Calculated properties

| crystal | space group | theory | width of the hyperbolic region [eV] | mean ε2 over 800–2500 nm (interband only, no Drude term) |
|---|---|---|---|---|
| InIrMg | Pmmm | DFT (r2SCAN) | 0.00 | 1.9 |
| Zn5IrTi2 | Pbam | DFT (r2SCAN) | 0.00 | 47 |
| ZnNiHf2N | P4/nmm | DFT (r2SCAN) | 0.12 | 30 |
| W5Ti2 | R-3m | DFT (r2SCAN) | 0.00 | 44 |
| In5CuIrLa | Imm2 | DFT (r2SCAN) | 0.00 | 40 |
| Ga5Ir2Ba2 | P4/mmm | DFT (r2SCAN) | 0.00 | 6.2 |
| Ga3Ru2La | Cmcm | DFT (r2SCAN) | 0.00 | 43 |
| BaAu5In2 | Immm | DFT (r2SCAN) | 0.00 | 36 |